Calculated properties

We ran DFT-r2SCAN on a (010)-oriented surface of M-YTaO<sub>4</sub> (space group C2/c, no. 15) (outermost layer 2 O, subsurface Y) and found that its surface energy is 0.81 J/m².
When the (100) surface of WAg (space group Cmme) (7.9 Å film) is calculated with DFT-HSE06 (remark: doubtful: it includes the strain energy of another functional's geometry), the surface energy is 1.80 J/m².
When a (210)-oriented surface of Ba<sub>2</sub>SbBr (space group Fd-3m, no. 227) is calculated with r2SCAN+rVV10, the surface energy is 0.55 J/m².
We ran r2SCAN+rVV10 on a (001)-oriented surface of RbAgHfSe<sub>3</sub> (space group P2<sub>1</sub>/m, no. 11) and found that its surface energy is 0.46 J/m².
When the (10-10) surface of Hf4Al3 (space group P6/mmm) is calculated with DFT-r2SCAN, the surface energy is 2.13 J/m².
When a (103)-oriented surface of YIrGe<sub>2</sub> (space group Immm, no. 71) (outermost layer YGe<sub>2</sub>, subsurface 2 Ge) is calculated with DFT-r2SCAN, the surface energy is 1.19 J/m².
When a (10-10)-oriented surface of BaAl<sub>2</sub>Si<sub>2</sub>O<sub>8</sub> (space group P-3, no. 147) (outermost layer a half layer of BaO<sub>2</sub>, subsurface AlSiO) is calculated with DFT-r2SCAN, the surface energy is 1.50 J/m².
We ran DFT-PBEsol on the (110) surface of Cs2SiH6 (space group Fm-3m) (11.8 Å film) and found that its surface energy is 0.19 J/m².
We ran DFT-r2SCAN on the (001) surface of RbSrRu4As4 (space group P4/mmm) and found that its surface energy is 0.36 J/m².
When a (001)-oriented surface of RuP<sub>3</sub> (space group P-1, no. 2) (18.1 Å thick film) is calculated with r2SCAN+D3(BJ), the surface energy is 2.24 J/m².
We ran DFT-r2SCAN on a (100)-oriented surface of Sr<sub>23</sub>SiO<sub>24</sub> (space group Cm, no. 8) (remark: may be polar) and found that its surface energy is 0.60 J/m².
We ran r2SCAN+rVV10 on a (0001)-oriented surface of Y<sub>2</sub>C electride (space group R-3m, no. 166) and found that its surface energy is 0.97 J/m².